Hf2Nb3Ag [P4/mmm] | r²SCAN | net spin moment: 0.00 Bohr magnetons per atom